At the r2SCAN level, MgMnPtO₆ (P-31c) shows a g(EF) of 0.40 per eV per atom. At the r2SCAN with HSE06 band edges level, the Si_Ga defect in spinel zinc gallate (Fd-3m) (remark: further charges may be stable) shows a (0/+1) charge transition level above the VBM of 4.37 eV and a donor ionization energy (0/+1) of 0.03 eV. According to r2SCAN, Ca₇Si₃N₂ (P2/m) has an ε′(633 nm) of 9.5 and an imaginary dielectric function ε2(633 nm) of 5.7. According to HSE06+D3(BJ), In₃Ga₃SSe₅ (Cm) (biaxially strained by +1.5% in the (001) plane, cell otherwise fixed) has a theoretical bandgap energy of 1.43 eV. At the r2SCAN level, Y₂Cu₃Ga₅ (Ibam) shows a resistivity–mean free path product along the worst axis of 15.3 ×10⁻¹⁶ Ω m². According to r2SCAN, Ti₂CoRhBi₂ (Pm) has an elastic stiffness C46 of -8.0 GPa. According to SevenNet-0 (machine-learned potential), Pb₃Sn₃Se₂Te₄ (C2/m) (under biaxial strain of +3% in the (010) plane) has a V/N of 33.5 A^3/atom. According to r2SCAN, the (100) surface of YAlGeO₅ (Pbam) (terminated by 2 O, with Ge, 2 O, Y and Al₂O₂ beneath, from the bulk band edges) has a surface electron affinity of 3.17 eV. According to r2SCAN, LiYbCu₂P₂ (P-3m1) (remark: metallic, and in good metals electrons carry most of the heat) has a B/G of 1.58, a longitudinal speed of sound of 4.96 km/s, a transverse sound velocity of 2.90 km/s, an average elastic wave velocity vm of 3.22 km/s, a ΘD of 391 K and an amorphous limit of the lattice thermal conductivity of 1.0 W/m-K. At the r2SCAN level, BaTbPuO₆ (P-31c) shows an effective DOS Nv (T = 300 K) of 1.2e+20 per cm³, a separation of the two highest valence bands in the VBM spin channel of 0.07 eV and a separation of the valence-band edges of the two spin channels of 0.13 eV. According to r2SCAN, LiAc2NpS5 (Cmc21) has an average QTAIM atomic volume of Li of 3.5 Å³, an average QTAIM atomic volume of Ac of 24.2 Å³, an average QTAIM atomic volume of Np of 21.0 Å³ and an average QTAIM atomic volume of S of 29.6 Å³. According to r2SCAN+rVV10, HgCdRe2O8 (C2/m) has an E_f of -1.52 eV/atom. According to HISS, the (001) surface of Y₃Pt₂Ni (P2₁/m) (10.5 Å thick film) has a work function Φ of 2.51 eV. According to HSE06, manganese aluminate (Imma) has a theoretical bandgap energy of 3.14 eV. According to r2SCAN+rVV10, BaSnSiS₄ (P2₁/m) has a S 3p PDOS per atom integrated over occupied states of 4.8 and an occupied S 3p band center relative to the valence band maximum of -2.49 eV. According to r2SCAN, FePd₄Au₃ (P4/mmm) has a ratio of absorption cross-section to particle volume for a small sphere suspended in water at wavelengths of 400 to 700 nm of 17 μm²/μm³ and a ratio of absorption cross-section to particle volume for a small sphere suspended in water at wavelengths of 700 to 1350 nm of 3.5 μm²/μm³.